Calculated properties

Task: estimate the r2SCAN result for Cr4GeSiC2 (space group P-6m2).
Answer: interband imaginary permittivity ε″ at 3 eV 15 and interband imaginary permittivity ε″ at 5 eV 13

Task: estimate the r2SCAN result for the La-Ni-Sn compound La2NiSn3 (space group Cm).
Answer: interband imaginary permittivity ε″ at 0.5 eV 80, interband imaginary permittivity ε″ at 0.75 eV 47, interband imaginary permittivity ε″ at 1 eV 38, interband imaginary permittivity ε″ at 1.25 eV 30, interband imaginary permittivity ε″ at 1.5 eV 27 and interband imaginary permittivity ε″ at 2 eV 20